crystal, symmetry, theory, result
AlVC2, No. 160, PET-OMat-S (machine-learned potential), "unit cell volume (hexagonal axes, Z = 3) 143.9 Å³; volume per atom 11.99 Å³"
Cu2Nb3S6, No. 156, r2SCAN+rVV10, unit cell volume 380.2 Å³; number of formula units Z 2
ZrTa3Si4, No. 25, PET-OMAD-S (machine-learned potential), unit cell volume 129.5 Å³; number of atoms in the cell 8
K4Ca4As3P, I4mm, HSE, unit cell volume 794.0 Å³; number of formula units Z 2
SnCl2 (stannous chloride), No. 38, optB86b-vdW, unit cell volume (18 atoms) 459.4 Å³
CsCl2, No. 12, LDA, unit cell volume 410.5 Å³; number of atoms in the cell 12; volume per atom 34.21 Å³
ScZr3Cu4, No. 123, r²SCAN, unit cell volume 137.5 Å³; number of atoms in the cell 8
In3Sb2, P-3m1, r²SCAN, unit cell volume (Z = 1) 155.6 Å³
CaPt8Be4, No. 139, GGA-PBE, unit cell volume (Z = 2) 369.2 Å³; volume per atom 14.20 Å³
Mn2SiTe4, No. 62, r2SCAN+rVV10, unit cell volume 792.4 Å³; number of atoms in the cell 28; volume per atom 28.30 Å³
AgRu3, No. 139, AM05, unit cell volume 111.5 Å³; number of formula units Z 2; volume per atom 13.94 Å³
PbGe4O9 (lead tetragermanate), No. 188, GGA-PBEsol, unit cell volume 385.8 Å³; number of formula units Z 2